DFT results

According to r2SCAN+rVV10, MoOBr3 (P42nm) has a cell volume (Z = 4) of 506.8 Å³. According to HSE06, ordered KAuSe$_{1.5}$S$_{0.5}$ (Amm2) has a cell volume of 446.3 Å³ and a number of atoms in the cell of 16. At the r2SCAN level, InGa$_{3}$AlAs$_{3}$Sb$_{2}$ (Cm) shows a cell volume of 1051 Å³ and a number of formula units Z of 4. At the r2SCAN+rVV10 level, BiRuO5 (P21) shows a cell volume (Z = 2) of 180.0 Å³. According to r2SCAN, Y$_{2}$Rh$_{12}$Ge$_{7}$ (P$\bar{6}$) has a cell volume (21 atoms) of 327.0 Å³. At the PBEsol level, BaPbTi$_{2}$O$_{6}$ (Amm2) shows a cell volume of 254.1 Å³ and a number of atoms in the cell of 20. According to r2SCAN, MgAg$_{2}$Zn (P4/mmm) has a cell volume of 66.50 Å³ and a number of formula units Z of 1. At the r2SCAN+D4 level, (CNCl)(CO2)2 (P3m1) shows a cell volume of 148.6 Å³, a number of formula units Z of 1 and a volume per atom of 16.51 Å³. At the r2SCAN level, Ba2YInTe5 (Cmc21) shows a cell volume of 1340 Å³, a number of formula units Z of 4 and a volume per atom of 37.22 Å³. According to r2SCAN, Pm$_{5}$Ag$_{3}$ (I4/mcm) has a cell volume of 889.6 Å³ and a number of atoms in the cell of 32. According to PBEsol, SrNbOsGa (F$\bar{4}$3m) has a cell volume (Z = 4) of 284.3 Å³ and a volume per atom of 17.77 Å³. According to GAM, RbGeH$_{3}$ (P2$_{1}$/m) has a cell volume of 203.0 Å³, a number of formula units Z of 2 and a volume per atom of 20.30 Å³. According to r2SCAN, Co2MgSi (Immm) has a cell volume (8 atoms) of 89.56 Å³. At the AM05 level, HfNb$_{2}$N$_{3}$ (P4/mmm) shows a cell volume of 130.1 Å³, a number of atoms in the cell of 12 and a volume per atom of 10.84 Å³. According to r2SCAN, MnZn$_{12}$ (Im$\bar{3}$) has a cell volume (Z = 2) of 388.1 Å³ and a volume per atom of 14.93 Å³. According to HISS, Pd2InHf (P4/mmm) has a cell volume (4 atoms) of 72.23 Å³. At the r2SCAN+rVV10 level, NaTlSe (Pnma) shows a cell volume (Z = 4) of 334.1 Å³ and a volume per atom of 27.84 Å³. According to LDA, Hf$_{4}$AuC$_{2}$P (P$\bar{6}$m2) has a cell volume of 120.8 Å³ and a number of atoms in the cell of 8. At the HSE06 level, Cd$_{5}$TeS$_{4}$ (I$\bar{4}$m2) shows a cell volume of 545.6 Å³ and a number of formula units Z of 2. According to r2SCAN+rVV10, CsCuHg$_{2}$I$_{6}$ (P2$_{1}$) has a cell volume of 789.8 Å³ and a number of atoms in the cell of 20. At the WC level, Hf$_{4}$GaP (I422) shows a cell volume of 219.7 Å³ and a number of atoms in the cell of 12. According to EAM (force field), MoFeAl$_{6}$ (C2/m) (remark: doubtful: it relaxed to a cell whose proportions differ from the given one's by over 8%) has a cell volume (16 atoms) of 260.3 Å³. According to r2SCAN, Cu$_{5}$GaO$_{4}$ (C2) has a cell volume of 270.4 Å³ and a number of atoms in the cell of 20. At the r2SCAN level, LiThON (R$\bar{3}$m) shows a cell volume (hexagonal axes, 24 atoms) of 330.2 Å³.